Calculated properties

[r2SCAN+U] CrO6SbSn [#102]: vibrational free energy (50 K) = 76 meV/atom, vibrational free energy (100 K) = 75 meV/atom, vibrational free energy (200 K) = 69 meV/atom, vibrational free energy (298 K) = 56 meV/atom, vibrational free energy (600 K) = -17 meV/atom, vibrational free energy (1000 K) = -169 meV/atom
[r2SCAN] Mn4Si7 [P-4c2]: vibrational free energy (50 K) = 59 meV/atom, vibrational free energy (100 K) = 58 meV/atom, vibrational free energy (200 K) = 50 meV/atom, vibrational free energy (298 K) = 35 meV/atom, vibrational free energy (600 K) = -51 meV/atom, vibrational free energy (1000 K) = -222 meV/atom
[r2SCAN] barium pyroborate [#2]: vibrational free energy (50 K) = 87 meV/atom, vibrational free energy (100 K) = 84 meV/atom, vibrational free energy (200 K) = 72 meV/atom, vibrational free energy (298 K) = 52 meV/atom, vibrational free energy (600 K) = -40 meV/atom, vibrational free energy (1000 K) = -214 meV/atom
[r2SCAN+rVV10] CsKP2Yb2 [#99]: vibrational free energy (50 K) = 20 meV/atom, vibrational free energy (100 K) = 12 meV/atom, vibrational free energy (200 K) = -17 meV/atom, vibrational free energy (298 K) = -58 meV/atom, vibrational free energy (600 K) = -228 meV/atom, vibrational free energy (1000 K) = -512 meV/atom